Q: What does r2SCAN+rVV10 give for AgAlCdTe3 (space group Cm, no. 8)?
A: The E_hull is 20 meV atom⁻¹, the cohesive energy is 3.04 eV/atom, the volumetric mass density is 5.50 g/cm^3 and the E_form (SOC) is -0.409 eV/atom.

Q: What does r2SCAN give for Au2CaPd (space group P4/mmm, no. 123)?
A: The resistivity–mean free path product along the worst axis is 23.0 ×10⁻¹⁶ Ω m².

Task: estimate the r2SCAN result for Nb8O3(PO4)(P2O7)7 (space group P1).
Answer: calculated bandgap energy 0.21 eV

Task: estimate the r2SCAN+rVV10 result for SrMnGaP (space group P4/nmm).
Answer: unscreened intraband plasma energy 4.83 eV, lowest principal unscreened plasma frequency 0.68 eV, position of the lowest plasmon resonance 14.17 eV, localized surface plasmon resonance quality factor −ε1/ε2 at 633 nm 0.48, percentage of solar radiation absorbed by an opaque slab 44 % and T_vis of a 10 nm film 54 %

Task: estimate the r2SCAN+U result for CuO12P3V2 (space group C2, no. 5).
Answer: V/N 11.9 Å³/atom

Q: What does r2SCAN give for Ag3Cu3P2S8 (space group P1, no. 1)?
A: The bandgap temperature coefficient dE_g/dT at room temperature is -0.34 meV/K, the band gap ZPR is -115 meV, the Eg(300 K) − Eg(static lattice) is -166 meV, the change in band gap from 0 to 300 K is -51 meV and the isotropic average of the electronic dielectric tensor is 7.50.

Q: What does optB88-vdW give for Au3Te4V (space group P-42m, no. 111)?
A: The near-Fermi-level density of states (DOS, window half-width ≈ 0.2 eV) is 0.292 states/eV per atom.

Task: estimate the HSE06 result for AsPSiZn (space group I2_12_12_1, no. 24).
Answer: calculated bandgap energy 1.81 eV